{"formula": "Au3NbSe3Te", "sg": "R3m, No. 160", "xc": "DFT-PBEsol", "polycrystalline transverse sound velocity [km/s]": 1.534, "θD from elastic constants [K]": 168.6}
{"formula": "TaMnFeGe", "sg": "F-43m, No. 216", "case": "negative charge carriers (e⁻)", "xc": "r2SCAN + spin-orbit coupling", "remark": "The undoped crystal's own electrons and holes change the coefficient by 10 μV/K or more up to 10¹⁹ per cm³ at 600 K and up to 10²⁰ at 900 K, and the second set's often at heavier doping and lower temperature too. Those values, of which some even have their sign reversed, hang on the gap, and on giving electrons and holes the same relaxation time. HSE06 gives these bands a gap of 1.21 eV", "maximum PF/τ at 300 K [×10¹⁰ W/(m K² s)]": 18, "maximum PF/τ at 600 K [×10¹⁰ W/(m K² s)]": 52, "maximum PF/τ at 900 K [×10¹⁰ W/(m K² s)]": 70}
{"formula": "La2HfFe9", "sg": "R-3m, No. 166", "xc": "DFT-r2SCAN", "⟨V_Bader⟩(La) [Å3]": 20.5, "⟨V_Bader⟩(Hf) [Å3]": 15.8, "⟨V_Bader⟩(Fe) [Å3]": 14.7}
{"formula": "Cs2LiAlCl6", "sg": "Fm-3m, No. 225", "case": "1 GPa", "xc": "DFT-r2SCAN", "V/N [Å³ per atom]": 24.8}
{"formula": "PbMoO3(SeO3)", "sg": "P-1, No. 2", "xc": "DFT-r2SCAN", "calculated slope of the minimum direct gap vs. ln(V/V0) [eV]": 2.55, "B [GPa]": 41.8}
{"formula": "Hf2CAs", "sg": "P6_3/mmc, No. 194", "xc": "DFT-PBEsol", "remark": "without LO-TO splitting", "highest Γ-point phonon frequency [cm-1]": 542}
{"formula": "Ru5Co3PtNi", "sg": "P4mm, No. 99", "xc": "DFT-r2SCAN", "net magnetization [μB per atom]": 0.54}
{"formula": "Ca3InO", "sg": "Pm-3m, No. 221", "xc": "DFT-r2SCAN", "⟨V_Bader⟩(Ca) [Å3]": 14.9, "⟨V_Bader⟩(In) [Å3]": 53.2, "⟨V_Bader⟩(O) [Å3]": 16.8}
{"formula": "ordered PtTe0.5Se1.5", "sg": "C2/m, No. 12", "xc": "r2SCAN+rVV10", "energy above the hull (EAH) [meV/atom]": 34, "crystal binding energy relative to isolated atoms [eV/atom]": 4.21, "density ρ [g/cm^3]": 8.62, "ΔHf (incl. SOC) [eV/atom]": -0.393}
{"formula": "MgV6O5F19", "sg": "P1, No. 1", "xc": "r2SCAN+U+rVV10", "second-order elastic constant C44 [GPa]": 15.5, "second-order elastic constant C55 [GPa]": 20.3, "second-order elastic constant C66 [GPa]": 49.3, "second-order elastic constant C14 [GPa]": 1.9, "second-order elastic constant C15 [GPa]": 1.9, "second-order elastic constant C16 [GPa]": -2.2}
{"formula": "orthorhombic lithium magnesium nitride", "case": "negative charge carriers (e⁻)", "xc": "r2SCAN + spin-orbit coupling", "maximum PF/τ at 300 K [×10¹⁰ W/(m K² s)]": 10, "maximum PF/τ at 600 K [×10¹⁰ W/(m K² s)]": 29, "maximum PF/τ at 900 K [×10¹⁰ W/(m K² s)]": 52}
{"formula": "NaAgZnF4", "sg": "Imma, No. 74", "case": "missing Ag atom (V_Ag), defect formation energy minimized over growth conditions", "xc": "r2SCAN with HSE06 band edges", "remark": "further charges may be stable", "formation energy (charge 0, Fermi level at VBM) [eV]": 0.39, "formation energy (charge -1, Fermi level at VBM) [eV]": 2.17}
{"formula": "film of rhombohedral Al2O3(0001) on cubic Na2Se(111)", "xc": "r2SCAN+rVV10", "work of separation [J m-2]": 1.81, "minimum atom–atom distance between film and substrate [Å]": 2.32, "interface dipole potential [eV]": 2.46}
{"formula": "Cs2AgVCl6", "sg": "C2/m, No. 12", "xc": "r2SCAN+U+rVV10", "θCW [K]": -1.5}
{"formula": "Sr2IrZn", "sg": "Amm2", "xc": "DFT-PBEsol", "remark": "without LO-TO splitting", "highest Γ-point phonon frequency [cm-1]": 213}
{"formula": "Rh5GaS8", "sg": "I-4m2, No. 119", "case": "neutral O interstitial (O_i), 28-atom supercell, referenced to the pure elements", "xc": "DFT-HSE06", "remark": "doubtful: it includes the strain energy of another functional's geometry", "defect formation energy [eV]": -1.20}
{"formula": "La3MoO7", "sg": "Pmn21", "xc": "r2SCAN+U", "number of 2p electrons per oxygen atom in filled states": 4.8, "occupied O 2p band center relative to the valence band maximum [eV]": -3.27}
{"formula": "MgHf2Ga2", "sg": "P4/mbm, No. 127", "xc": "DFT-r2SCAN", "PDOS(EF) of hafnium 5d orbitals per eV per atom of Hf": 0.61, "PDOS(EF) of gallium 4s orbitals per eV per atom of Ga": 0.004, "PDOS(EF) of gallium 4p orbitals per eV per atom of Ga": 0.16}
{"formula": "Ni5GaB", "sg": "P4/mmm, No. 123", "xc": "DFT-r2SCAN", "density of electronic states at εF [per eV per atom]": 0.67}
{"formula": "Be2CuInS4", "sg": "I-42m", "xc": "PET-MAD-S 1.6 (machine-learned potential)", "minimum optical phonon frequency ω_min at the Γ point (imaginary modes negative) [cm-1]": 105.5}
{"formula": "Ge2Bi2Te5", "sg": "P1, No. 1", "case": "P1-type order, 56% pairs of dissimilar atoms", "xc": "DFT-PBEsol", "energy per atom referenced to the Cm atomic arrangement [meV/atom]": 0.140}
{"formula": "Na2Sb4O7", "sg": "C2/c, No. 15", "xc": "DFT-r2SCAN", "vib. free energy (50 K) [meV/atom]": 55, "vib. free energy (100 K) [meV/atom]": 52, "vib. free energy (200 K) [meV/atom]": 38, "vib. free energy (298 K) [meV/atom]": 16, "vib. free energy (600 K) [meV/atom]": -90, "vib. free energy (1000 K) [meV/atom]": -287}
{"formula": "In3Se2", "sg": "Fdd2, No. 43", "xc": "r2SCAN+rVV10", "L* (CIELAB colour)": 78, "a* (CIELAB colour)": 3, "b*": 2, "CIELAB chroma C*": 4}
{"formula": "NdTeF", "sg": "P4/nmm, No. 129", "xc": "DFT-r2SCAN", "rigidity modulus [GPa]": 40, "tensile modulus [GPa]": 102}
{"formula": "Y4AuTeSe2", "sg": "P2/m", "xc": "r2SCAN+rVV10", "number of 5p electrons per tellurium atom in filled states": 4.5, "centroid of the occupied Te 5p PDOS (EF = 0) [eV]": -4.26, "number of 4p electrons per selenium atom in filled states": 4.6, "centroid of the occupied Se 4p PDOS (EF = 0) [eV]": -4.77}
{"formula": "Cr–GaSb(110) interface", "xc": "r2SCAN with HSE06 band edges", "remark": "this method failed a lab check: a barrier's change between two contacts on one III–V crystal; this method failed a lab check: a barrier's change between two nitrides or other such compounds on Si or Ge", "φBn [eV]": 0.27, "φBp [eV]": 0.27}
{"formula": "alpha-quartz-type aluminum phosphate", "case": "negative charge carriers (e⁻)", "xc": "HSE06 + spin-orbit coupling", "maximum PF/τ at 300 K [×10¹⁰ W/(m K² s)]": 2.9, "maximum PF/τ at 600 K [×10¹⁰ W/(m K² s)]": 8.4, "maximum PF/τ at 900 K [×10¹⁰ W/(m K² s)]": 15}
{"formula": "Ti6Fe5Ir", "sg": "Cmmm, No. 65", "xc": "DFT-r2SCAN", "PDOS(EF) of titanium 3d orbitals per eV per atom of Ti": 0.27, "PDOS(EF) of iron 3d orbitals per eV per atom of Fe": 0.58, "PDOS(EF) of iridium 5d orbitals per eV per atom of Ir": 0.16}
{"formula": "Nd2PdSi3", "sg": "P6/mmm, No. 191", "xc": "DFT-r2SCAN", "compression modulus [GPa]": 103}
{"formula": "ThP2S6", "sg": "P4_2/m, No. 84", "case": "neutral missing S atom (V_S) (2-fold site), 36-atom supercell, referenced to the pure elements", "xc": "AM05", "remark": "doubtful: it includes the strain energy of another functional's geometry", "defect formation energy [eV]": 1.09}
{"formula": "Li2YLuS4", "sg": "I-4m2, No. 119", "xc": "PET-OMAD-S (machine-learned potential)", "compression modulus [GPa]": 57}
{"formula": "ScGaTi2Ta2O12", "sg": "Cmm2", "xc": "Meep, on r2SCAN with the gap of HSE06", "polarization extinction ratio (PER) of the wire grid at 193 nm [dB]": 33.2, "wire-grid transmission for the passed polarisation at 193 nm [%]": 26}